Computed values

## hafnium(IV) nitride (Hf<sub>3</sub>N<sub>4</sub>) (I-43d)
DFT (LDA) results
unit cell volume (Z = 4): 413.8 Å³

## La<sub>2</sub>MgNiO<sub>5</sub> (P2<sub>1</sub>/m)
r2SCAN+U results
volume of the unit cell (Z = 4): 491.8 Å³
volume per atom: 13.66 Å³